CeNiB4 (space group I4/mmm) by HSE06 => density of states within about 0.4 eV of the Fermi level 0.403 states/eV per atom
ZrMoS4 (space group P-3m1), neutral S_i center, 48-atom supercell by HSE06 (remark: doubtful: the cells may differ in a second way, such as a distortion that only some of them made, so their differences needn't come from the stated change) => density of states within about 0.4 eV of the Fermi level 0.195 states/eV per atom
SrPtSnSiGe (space group P4mm), superlattice with 2/2 periodicity by HSEsol => density of states within about 0.4 eV of the Fermi level 0.228 states/eV per atom
Zn7S3SeTe3 (space group R3m) by r2SCAN => density of states within about 0.4 eV of the Fermi level 0.210 states/eV per atom